Computed values

## Gd(CN2)Cl (P2_1/m)
DFT-r2SCAN results
total magnetic moment per formula unit: 0.00 μB

## SrMgHgAs2 (P3m1)
DFT-r2SCAN results
total magnetic moment per formula unit: 0.00 μB

## NaCdTl (Cmcm)
DFT-r2SCAN results
total magnetic moment per formula unit: 0.00 μB

## Y11MnW12O48 (P2/m)
r2SCAN+U results
remark: the magnetic order is undecided
total magnetic moment per formula unit: 8.00 μB

## Fe2Pd3Pt3 (Fmmm)
GAM results
remark: not the ground state
total magnetic moment per formula unit: 9.16 μB

## Ga3O3(AsO4) (R3m)
DFT-HSE06 results
total magnetic moment per formula unit: 0.00 μB

## Sr2AlS3 (P2/c)
DFT-r2SCAN results
total magnetic moment per formula unit: 0.00 μB

## MnPd2In (I4/mmm)
DFT (LDA) results
remark: other calculations of this phase find no net moment
total magnetic moment per formula unit: 4.02 μB

## Sr3NiV12O32 (Cm)
r2SCAN+U results
remark: the magnetic order is undecided
total magnetic moment per formula unit: 2.00 μB

## Cr2Mn2Fe2Si5 (Ibam)
DFT-PBEsol results
total magnetic moment per formula unit: 0.00 μB

## LuAu3O6 (P3_121)
DFT-r2SCAN results
total magnetic moment per formula unit: 0.00 μB

## Co4CuC4 (I4/m)
DFT-r2SCAN results
total magnetic moment per formula unit: 0.00 μB

## Bi2ScFeO6 (R3)
DFT-PBEsol results
remark: another spin order may be lower
total magnetic moment per formula unit: 5.00 μB

## Ru3P2 (P-3m1)
DFT-r2SCAN results
total magnetic moment per formula unit: 0.00 μB

## ScOs2 (P63/mmc)
DFT-HSE06 results
total magnetic moment per formula unit: 0.00 μB

## CsCl-type MnHg (Pm-3m)
revTPSS results
total magnetic moment per formula unit: 0.00 μB